Computed values

At the DFT-r2SCAN level, Ba4SSe3 (P4/mmm) shows a lowest optical phonon at the zone centre (negative if imaginary) of 40.67 cm⁻¹, a mean linear thermal expansion coefficient at 300 K of 13.60 10⁻⁶/K, a thermal expansion coefficient across the c axis at 300 K of 14.14 10⁻⁶/K, a thermal expansion coefficient along the c axis at 300 K of 12.52 10⁻⁶/K, a mean Grüneisen parameter at 300 K of 1.447 and a heat capacity at constant pressure at 300 K of 198.48 J/(mol K).
At the DFT-PBEsol level, ZrS₂ (zirconium disulfide) (C2/m, no. 12) shows a lowest optical phonon at the zone centre (negative if imaginary) of 67.77 cm⁻¹, a mean linear thermal expansion coefficient at 300 K of 10.76 10⁻⁶/K, a mean Grüneisen parameter at 300 K of 0.786, a heat capacity at constant pressure at 300 K of 68.70 J/(mol K) and an entropy at 298.15 K of 91.14 J/(mol K). When ZrS2 (P-3m1) is measured, the linear thermal expansion coefficient is 11.7 10⁻⁶/K (300 to 1273 K), the heat capacity is 68.8 J/(mol K) (298 K) and the standard entropy is 18.7 cal/(mol K) (298 K).
At the DFT-PBEsol level, ScYAl₂N₄ (P2/m, no. 10) shows a lowest optical phonon at the zone centre (negative if imaginary) of 120.9 cm⁻¹, a mean linear thermal expansion coefficient at 300 K of 8.944 10⁻⁶/K, a mean Grüneisen parameter at 300 K of 1.955, a heat capacity at constant pressure at 300 K of 151.68 J/(mol K) and an entropy at 298.15 K of 124.88 J/(mol K).
According to DFT-r2SCAN, Hf2S (P63/mmc) has a lowest optical phonon at the zone centre (negative if imaginary) of 79.10 cm⁻¹, a mean linear thermal expansion coefficient at 300 K of 6.589 10⁻⁶/K, a thermal expansion coefficient across the c axis at 300 K of 5.481 10⁻⁶/K, a thermal expansion coefficient along the c axis at 300 K of 8.806 10⁻⁶/K, a mean Grüneisen parameter at 300 K of 1.388 and a heat capacity at constant pressure at 300 K of 70.83 J/(mol K).
At the DFT-PBEsol level, RhPtSi (F4̄3m, no. 216) shows a lowest optical phonon at the zone centre (negative if imaginary) of 213.0 cm⁻¹, a mean linear thermal expansion coefficient at 300 K of 6.875 10⁻⁶/K, a mean Grüneisen parameter at 300 K of 1.905, a heat capacity at constant pressure at 300 K of 68.40 J/(mol K) and an entropy at 298.15 K of 84.54 J/(mol K).
At the DFT-r2SCAN level, RuAl₇ (P4/mmm, no. 123) shows a lowest optical phonon at the zone centre (negative if imaginary) of 105.5 cm⁻¹, a mean linear thermal expansion coefficient at 300 K of 13.34 10⁻⁶/K, a mean Grüneisen parameter at 300 K of 1.928, a heat capacity at constant pressure at 300 K of 184.16 J/(mol K) and an entropy at 298.15 K of 206.24 J/(mol K).
According to DFT-PBEsol, MgZnO₂ (I4₁/amd, no. 141) has a lowest optical phonon at the zone centre (negative if imaginary) of 158.2 cm⁻¹, a mean linear thermal expansion coefficient at 300 K of 12.19 10⁻⁶/K, a mean Grüneisen parameter at 300 K of 1.815, a heat capacity at constant pressure at 300 K of 82.16 J/(mol K) and an entropy at 298.15 K of 75.20 J/(mol K).
According to PET-OMAD-S (machine-learned potential), BaAs₂Bi (C2/m, no. 12) has a lowest optical phonon at the zone centre (negative if imaginary) of 26.10 cm⁻¹, a mean linear thermal expansion coefficient at 300 K of 14.32 10⁻⁶/K, a mean Grüneisen parameter at 300 K of 0.937, a heat capacity at constant pressure at 300 K of 98.44 J/(mol K) and an entropy at 298.15 K of 192.20 J/(mol K).
According to DFT-r2SCAN, CaCl₂ (calcium chloride) (Fm3̄m, no. 225) has a lowest optical phonon at the zone centre (negative if imaginary) of 161.2 cm⁻¹, a mean Grüneisen parameter at 300 K of 2.081, a heat capacity at constant pressure at 300 K of 74.52 J/(mol K) and an entropy at 298.15 K of 105.18 J/(mol K). In the lab, CaCl2 (Pnnm) shows a heat capacity of 74.4 J/(mol K). In the lab, CaCl2 (hydrophilite, Pnnm) shows a standard entropy of 104.6 J/(mol K) (298.15 K).
At the DFT-PBEsol level, PbGeSi2O8 (Immm) shows a lowest optical phonon at the zone centre (negative if imaginary) of 92.44 cm⁻¹, a mean electronic relative permittivity of 4.619, a mean linear thermal expansion coefficient at 300 K of 6.673 10⁻⁶/K, a mean Grüneisen parameter at 300 K of 1.485, a heat capacity at constant pressure at 300 K of 208.1 J/(mol K) and an entropy at 298.15 K of 177.4 J/(mol K).
At the DFT-r2SCAN level, InGaAl2Sb4 (Amm2) shows a lowest optical phonon at the zone centre (negative if imaginary) of 31.32 cm⁻¹, a mean linear thermal expansion coefficient at 300 K of 5.663 10⁻⁶/K, a mean Grüneisen parameter at 300 K of 0.696, a heat capacity at constant pressure at 300 K of 187.68 J/(mol K) and an entropy at 298.15 K of 290.08 J/(mol K).
According to DFT-r2SCAN, TaRu2In (Fm-3m) has a lowest optical phonon at the zone centre (negative if imaginary) of 142.3 cm⁻¹, a mean linear thermal expansion coefficient at 300 K of 6.407 10⁻⁶/K, a mean Grüneisen parameter at 300 K of 1.898, a heat capacity at constant pressure at 300 K of 95.28 J/(mol K) and an entropy at 298.15 K of 127.68 J/(mol K).
At the DFT-PBEsol level, otavite (cadmium carbonate) (CdCO3) (under 4.5 GPa pressure) shows a lowest optical phonon at the zone centre (negative if imaginary) of 67.33 cm⁻¹, a mean linear thermal expansion coefficient at 300 K of 5.811 10⁻⁶/K, a mean Grüneisen parameter at 300 K of 0.817, a heat capacity at constant pressure at 300 K of 80.50 J/(mol K) and an entropy at 298.15 K of 95.00 J/(mol K). As measured, CdCO3 (G0_2 (calcite type), R-3c) at ambient pressure has a heat capacity of 82.39 J/(mol K) (298.15 K). As measured, CdCO3 (R-3c) at ambient pressure has a standard entropy of 105.4 J/(mol K) (298 K). As measured, CdCO3 (calcite type, R-3c) at ambient pressure has a linear thermal expansion coefficient of 18.98 10⁻⁶/K (along c, 298 K).
According to PET-OMAD-S (machine-learned potential), HfTaB₄ (P6/mmm, no. 191) has a lowest optical phonon at the zone centre (negative if imaginary) of 136.1 cm⁻¹, a mean linear thermal expansion coefficient at 300 K of 8.078 10⁻⁶/K, a mean Grüneisen parameter at 300 K of 1.982, a heat capacity at constant pressure at 300 K of 101.46 J/(mol K) and an entropy at 298.15 K of 93.60 J/(mol K).
At the DFT-PBEsol level, SeO₂ (selenium dioxide) (P2₁2₁2₁, no. 19) shows a lowest optical phonon at the zone centre (negative if imaginary) of 52.60 cm⁻¹, a mean linear thermal expansion coefficient at 300 K of 37.14 10⁻⁶/K, a mean Grüneisen parameter at 300 K of 0.854, a heat capacity at constant pressure at 300 K of 59.67 J/(mol K) and an entropy at 298.15 K of 71.01 J/(mol K). In the lab, SeO2 (P42/mbc) shows a standard entropy of 15.94 cal/(mol K) (298 K). In the lab, SeO2 (tetragonal, P42/mbc) shows a heat capacity of 58.1 J/(mol K) (298.15 K).
At the PET-OMAD-S (machine-learned potential) level, Mg₂NiCu (Fm3̄m, no. 225) shows a lowest optical phonon at the zone centre (negative if imaginary) of 112.0 cm⁻¹, a mean linear thermal expansion coefficient at 300 K of 19.93 10⁻⁶/K, a mean Grüneisen parameter at 300 K of 1.862, a heat capacity at constant pressure at 300 K of 95.12 J/(mol K) and an entropy at 298.15 K of 126.88 J/(mol K).
At the DFT-r2SCAN level, AlB3P2Sb2 (Cmm2) shows a lowest optical phonon at the zone centre (negative if imaginary) of 110.5 cm⁻¹, a heat capacity at constant pressure at 300 K of 152.40 J/(mol K) and an entropy at 298.15 K of 147.76 J/(mol K).
At the DFT-PBEsol level, MgMoN₂ (P6₃/mmc, no. 194) (under 12 GPa pressure) shows a lowest optical phonon at the zone centre (negative if imaginary) of 133.9 cm⁻¹, a mean linear thermal expansion coefficient at 300 K of 4.349 10⁻⁶/K, a thermal expansion coefficient across the c axis at 300 K of 4.151 10⁻⁶/K, a thermal expansion coefficient along the c axis at 300 K of 4.743 10⁻⁶/K, a mean Grüneisen parameter at 300 K of 1.398 and a heat capacity at constant pressure at 300 K of 65.04 J/(mol K).
According to DFT-PBEsol, AlB₂N₂P (I4̄m2, no. 119) has a lowest optical phonon at the zone centre (negative if imaginary) of 277.3 cm⁻¹, a mean linear thermal expansion coefficient at 300 K of 4.200 10⁻⁶/K, a thermal expansion coefficient across the c axis at 300 K of 5.437 10⁻⁶/K, a thermal expansion coefficient along the c axis at 300 K of 1.726 10⁻⁶/K, a mean Grüneisen parameter at 300 K of 1.066 and a heat capacity at constant pressure at 300 K of 86.28 J/(mol K).
At the DFT-r2SCAN level, YSc4AlN6 (P-3m1) shows a lowest optical phonon at the zone centre (negative if imaginary) of 106.9 cm⁻¹, a mean linear thermal expansion coefficient at 300 K of 8.536 10⁻⁶/K, a mean Grüneisen parameter at 300 K of 1.930, a heat capacity at constant pressure at 300 K of 232.0 J/(mol K) and an entropy at 298.15 K of 201.8 J/(mol K).
According to DFT-r2SCAN, wurtzite magnesium selenide (MgSe) (P6₃mc, no. 186) has a lowest optical phonon at the zone centre (negative if imaginary) of 60.61 cm⁻¹, a mean linear thermal expansion coefficient at 300 K of 5.400 10⁻⁶/K, a thermal expansion coefficient across the c axis at 300 K of 6.841 10⁻⁶/K, a thermal expansion coefficient along the c axis at 300 K of 2.518 10⁻⁶/K, a mean Grüneisen parameter at 300 K of 0.561 and a heat capacity at constant pressure at 300 K of 45.96 J/(mol K). As measured, MgSe (rock salt, Fm-3m) has a heat capacity of 47.98 J/(mol K) (298 K).
At the PET-OMAD-S (machine-learned potential) level, 2H-copper gallium oxide (CuGaO2) (P6₃/mmc, no. 194) shows a lowest optical phonon at the zone centre (negative if imaginary) of 45.05 cm⁻¹, a mean linear thermal expansion coefficient at 300 K of 7.146 10⁻⁶/K, a thermal expansion coefficient across the c axis at 300 K of 11.15 10⁻⁶/K, a thermal expansion coefficient along the c axis at 300 K of -0.860 10⁻⁶/K, a mean Grüneisen parameter at 300 K of 1.108 and a heat capacity at constant pressure at 300 K of 78.64 J/(mol K).
According to DFT-PBEsol, SrSnO₃ (strontium stannate) (Cmcm, no. 63) has a lowest optical phonon at the zone centre (negative if imaginary) of 88.57 cm⁻¹, a mean linear thermal expansion coefficient at 300 K of 8.851 10⁻⁶/K, a mean Grüneisen parameter at 300 K of 1.405, a heat capacity at constant pressure at 300 K of 102.70 J/(mol K) and an entropy at 298.15 K of 106.70 J/(mol K).
According to DFT-r2SCAN, MgYAg₂ (Fm3̄m, no. 225) has a lowest optical phonon at the zone centre (negative if imaginary) of 73.28 cm⁻¹, a mean linear thermal expansion coefficient at 300 K of 16.55 10⁻⁶/K, a mean Grüneisen parameter at 300 K of 1.840, a heat capacity at constant pressure at 300 K of 101.00 J/(mol K) and an entropy at 298.15 K of 172.96 J/(mol K).